When Rh deposited on Rh(100) at 750 K at a rate of 25 ML/s is calculated with VASP (PBE), the diffusion barrier on the terrace is 0.800 eV, the step-edge descent barrier is 1.03 eV, the log10(island count per cm2) is 12.47, the uncovered seed fraction at 1 ML is 24.0 % and the fraction of atoms incorporated into the seed layer by exchange is 0.0 %.